Simulation summary

crystal; symmetry; case; method; remark; result
Pd3Au3Zn2; P-62m; -; DFT (r2SCAN); -; "rigidity modulus 42.8 GPa; elastic modulus 118 GPa; Poisson ratio 0.37; density ρ 13.8 g cm⁻³; bulk modulus −V(∂P/∂V) 153 GPa; universal anisotropy factor A_U 0.14"
Sr2PdPtGa4; Amm2; -; DFT (r2SCAN); -; "C11 88.1 GPa; C12 67.0 GPa; C13 33.9 GPa; C22 130 GPa; C23 36.1 GPa; C33 79.4 GPa"
Li2PbZrF8; I-4; -; DFT (r2SCAN); -; average electron effective mass 25.00 m_0
Sr7Zr(BO3)6; R-3; O_{i}; hybrid DFT (HSE06); further charges may be stable; "(−1/0) defect level above the top of the valence band 2.37 eV; (−1/0) defect level below the bottom of the conduction band 3.50 eV; (−2/−1) defect level above the top of the valence band 2.52 eV; (−2/−1) defect level below the bottom of the conduction band 3.35 eV"
La2Pt9Ga; Cmmm; -; DFT (r2SCAN); -; "CIE L* 83; colour parameter a* 0.00; b* coordinate in CIELAB colour space 5; colour coordinate C* (CIELAB) 5"
C18H20N8NiO2; P-1; -; r2SCAN+rVV10; -; "minimum oxygen–hydrogen bond distance d_min 0.97 angstrom; minimum nitrogen–hydrogen bond distance d_min 1.03 angstrom; minimum carbon–hydrogen bond distance d_min 1.08 angstrom; minimum carbon–nitrogen bond distance d_min 1.16 angstrom; distance between nearest carbon atoms 1.38 angstrom; minimum nickel–carbon bond distance d_min 1.83 angstrom"
Rb2KOBr; P4/mmm; -; r2SCAN+rVV10; -; "Br 4p orbital occupancy per atom 5.7; occupied Br 4p band center relative to the valence band maximum -4.30 eV"
NiRhF6; R-3; -; r2SCAN+U; -; "on-site magnetic moment m_Ni 1.76 μB; on-site magnetic moment m_Rh 0.60 μB; on-site magnetic moment m_F 0.07 μB"
C14 TaCo2; P6_3/mmc; +2.4% isotropic strain within the (10-10) plane; DFT (r2SCAN); -; "electronic density of states near the Fermi level (within about 0.4 eV) 1.388 states/eV per atom; strain energy E_s 20.01 meV atom⁻¹; mean in-plane stress σ_∥ (positive = tensile) 10.56 GPa"
BaPtI4; I4/mcm; -; DFT (r2SCAN); -; "density ρ 5.71 g cm⁻³; ΔE vs. competing phases 100 meV atom⁻¹; cohesive energy (E_coh) 3.17 eV per atom"
Co4Au2Si7; C2/m; -; DFT (r2SCAN); -; "ε_1 at 633 nm 4.8; imaginary relative permittivity (2nk) at 633 nm 18"
InGaMgO4; R3m; -; DFT (r2SCAN); doubtful; m_h* (harmonic average over directions) 2.784 m_0